First-principles data

WCo [P4/mmm] by r²SCAN -> wavenumber of the lowest-lying optical phonon at the Brillouin zone centre (negative if imaginary) 174.3 1/cm, average linear CTE at 300 K 6.585 ppm/°C, linear thermal expansivity normal to the c-axis at 300 K 6.617 ppm/°C, linear expansion coefficient α_∥c at 300 K 6.521 ppm/°C, Grüneisen parameter at 300 K 1.969, molar heat capacity at constant pressure and 300 K 47.92 J/(mol K)
MgCd₃O₄ [P-43m] by PET-OMAD-S (machine-learned potential) -> wavenumber of the lowest-lying optical phonon at the Brillouin zone centre (negative if imaginary) 75.24 1/cm, average linear CTE at 300 K 2.436 ppm/°C, Grüneisen parameter at 300 K 0.343, molar heat capacity at constant pressure and 300 K 165.36 J/(mol K), 298.15 K entropy 208.08 J/(mol K)
CdAlSbSe [R3m] by PET-OMAD-S (machine-learned potential) -> wavenumber of the lowest-lying optical phonon at the Brillouin zone centre (negative if imaginary) 40.67 1/cm, average linear CTE at 300 K 5.144 ppm/°C, linear thermal expansivity normal to the c-axis at 300 K 7.426 ppm/°C, linear expansion coefficient α_∥c at 300 K 0.579 ppm/°C, Grüneisen parameter at 300 K 0.564, molar heat capacity at constant pressure and 300 K 93.80 J/(mol K)
Hf₃Nb [Cmcm] by PBEsol+DMFT -> Sommerfeld coefficient γ 10.716 mJ/(mol K²)
Co₃Si₂ [R-3m], on the lattice of Co3Ge2 by PBEsol+DMFT -> Sommerfeld coefficient γ 27.760 mJ/(mol K²)
SrY₂ZnO₅ [P4/ncc] by PET-MAD, harmonic, at constant volume, on a structure that the potential relaxed and DFT didn't -> MLIP harmonic C_V(298 K) 187.2 J/(mol K)
La₃MnAl₃Si₂ [P-62m] by r²SCAN -> E_above_hull 47 meV per atom, cohesive energy of the solid 4.49 eV atom⁻¹, total DOS at the Fermi energy 0.39 per eV per atom, Sommerfeld parameter γ from the bare DOS at E_F 8.28 mJ/(mol K²), D_calc 5.03 g/cm^3
Sc₃MoO₆ [R-3] by r2SCAN+U -> C_V at 50 K 14 J/(mol K), C_V at 100 K 60 J/(mol K), C_V at 200 K 146 J/(mol K), C_V at 298 K 190 J/(mol K), C_V at 600 K 232 J/(mol K), C_V at 1000 K 243 J/(mol K)
Ir2CoAl4 [R-3m], (0001) surface, 6.6 Å film by PBEsol+DMFT -> Sommerfeld coefficient γ 9.576 mJ/(mol K²)
CrCo3 [P63/mmc], (0001) surface, 7.8 Å film by PBEsol+DMFT -> Sommerfeld coefficient γ 32.016 mJ/(mol K²)
Ir₄₀W₆₀ metallic glass by r²SCAN (remark: a learned potential made the glass) -> S_vib(300 K) 4.68 k_B per atom, phonon zero-point energy 24.8 meV per atom
La₃Mg₃Pt₂In [P-62m] by r²SCAN -> E_above_hull 52 meV per atom, cohesive energy of the solid 4.18 eV atom⁻¹, total DOS at the Fermi energy 0.54 per eV per atom, Sommerfeld parameter γ from the bare DOS at E_F 11.52 mJ/(mol K²), D_calc 7.40 g/cm^3, heat of formation with spin-orbit effects included -0.759 eV atom⁻¹
a-S₅₀Ge₃₉Si₁₁ by r2SCAN+rVV10 (remark: a learned potential made the glass) -> S_vib(300 K) 3.69 k_B per atom, phonon zero-point energy 42.0 meV per atom
Ti3Se [Cmcm] by PBEsol+DMFT at 600 K with a fixed double counting -> proportion of states on the magnetic ions at the poorer edge of the DMFT band gap, defined as 0 if the gap is absent or set by a broad band 0.00 %, electronic heat capacity coefficient by DMFT 8.8 mJ/(mol K²)
NbNi₂Ir [Cmcm] by r²SCAN -> E_above_hull 0.0 meV per atom, cohesive energy of the solid 6.15 eV atom⁻¹, total DOS at the Fermi energy 0.37 per eV per atom, Sommerfeld parameter γ from the bare DOS at E_F 3.48 mJ/(mol K²), D_calc 12.81 g/cm^3, heat of formation with spin-orbit effects included -0.434 eV atom⁻¹
Zr₂Ag₃Al₂ [Cmmm] by r²SCAN -> E_above_hull 103 meV per atom, cohesive energy of the solid 4.10 eV atom⁻¹, total DOS at the Fermi energy 0.43 per eV per atom, Sommerfeld parameter γ from the bare DOS at E_F 7.07 mJ/(mol K²), D_calc 7.21 g/cm^3
TlV₃O₆(SeO₃)₂ [P6₃] by r2SCAN+rVV10 -> phonon entropy S_ph(50 K) 50 J/(mol K), phonon entropy S_ph(100 K) 117 J/(mol K), phonon entropy S_ph(200 K) 256 J/(mol K), phonon entropy S_ph(298 K) 373 J/(mol K), phonon entropy S_ph(600 K) 634 J/(mol K), phonon entropy S_ph(1000 K) 850 J/(mol K)
a-In₀.₅₅Zn₀.₃₉Ga₀.₀₆O₁.₃₀₅ by r2SCAN+rVV10 (remark: a learned potential made the glass) -> S_vib(300 K) 2.74 k_B per atom, phonon zero-point energy 59.3 meV per atom
a-ZrO₂-Ta₂O₅-HfO₂ (molar ratio 62.4:15.6:22) by r2SCAN+rVV10 (remark: a learned potential made the glass) -> S_vib(300 K) 2.31 k_B per atom, phonon zero-point energy 69.4 meV per atom
C15 NbCr₂, +2% uniaxial strain along [110] by PBEsol+DMFT -> Sommerfeld coefficient γ 10.332 mJ/(mol K²)
Ni₂Zn₁₁ alloyed with Fe at 2 of 4 Ni positions by r²SCAN -> ΔV/V on formation from the elements -3.67 %, formation enthalpy ΔH_f -0.0852 eV/atom, energy above competing phases 0.0027 eV/atom
MnFe₃O₅ [Cmcm] by harmonic phonons (r2SCAN+U, with PBEsol+U's Born charges) -> upper limit over lower limit of the lowest-frequency gap in the r2SCAN+U phonon spectrum (set to 1 without a gap) 1, E_ZPE (r²SCAN+U) 59.6 meV per atom, vibrational contribution to the entropy at T = 298 K from r2SCAN with a Hubbard U correction 178.2 J/(mol K), r2SCAN+U harmonic constant-volume heat capacity at 298 K 180.9 J/(mol K)
MoSi2-type Ti₂Pd by PBEsol+DMFT -> Sommerfeld coefficient γ 5.136 mJ/(mol K²)
CaCuO2 [P4/mmm] by PBEsol+DMFT -> Sommerfeld coefficient γ 3.864 mJ/(mol K²)
NdCoSb₂ [P4/nmm] by r²SCAN -> E_above_hull 87 meV per atom, total DOS at the Fermi energy 0.39 per eV per atom, Sommerfeld parameter γ from the bare DOS at E_F 3.64 mJ/(mol K²), D_calc 7.83 g/cm^3, net non-4f magnetic moment 0.00 μB per formula unit, heat of formation with spin-orbit effects included -0.681 eV atom⁻¹
tetracalcium trialuminate (Ca4Al6O13) [I-43m] by r2SCAN, harmonic -> ratio of the frequencies just above and just below the lowest phonon gap in r2SCAN (1 for a gapless spectrum) 1.06, r2SCAN-calculated energy of zero-point motion 80.1 meV per atom, r2SCAN vibrational entropy at 298 K 389 J/(mol K)
AgAlSnSe₄ [I-4] by r2SCAN+rVV10 -> phonon entropy S_ph(50 K) 48.3 J/(mol K), phonon entropy S_ph(100 K) 112.7 J/(mol K), phonon entropy S_ph(200 K) 207.2 J/(mol K), phonon entropy S_ph(298 K) 270.9 J/(mol K), phonon entropy S_ph(600 K) 388.5 J/(mol K), phonon entropy S_ph(1000 K) 476.7 J/(mol K)
Y₅SnBi₄ [I4/m] by r2SCAN+rVV10 -> E_above_hull 47 meV per atom, cohesive energy of the solid 4.58 eV atom⁻¹, total DOS at the Fermi energy 0.30 per eV per atom, Sommerfeld parameter γ from the bare DOS at E_F 7.1 mJ/(mol K²), D_calc 7.53 g/cm^3, heat of formation with spin-orbit effects included -1.041 eV atom⁻¹
MgCrZn₄ [F-43m] by r²SCAN -> E_above_hull 37 meV per atom, cohesive energy of the solid 1.95 eV atom⁻¹, total DOS at the Fermi energy 0.19 per eV per atom, Sommerfeld parameter γ from the bare DOS at E_F 2.70 mJ/(mol K²), D_calc 6.15 g/cm^3
TaWCr₂ (110) surface [Fm-3m], 6.4 Å film by PBEsol+DMFT -> Sommerfeld coefficient γ 21.400 mJ/(mol K²)
a-Hf₀.₅₉Al₀.₄₁O₀.₇₉N₀.₆₇ by r2SCAN+rVV10 (remark: a learned potential made the glass) -> S_vib(300 K) 2.13 k_B per atom, phonon zero-point energy 77.0 meV per atom
Pd₁₂PtIn₃ [P4/mmm] by r²SCAN -> E_above_hull 23 meV per atom, cohesive energy of the solid 4.25 eV atom⁻¹, total DOS at the Fermi energy 0.94 per eV per atom, Sommerfeld parameter γ from the bare DOS at E_F 35.4 mJ/(mol K²), D_calc 12.01 g/cm^3, heat of formation with spin-orbit effects included -0.367 eV atom⁻¹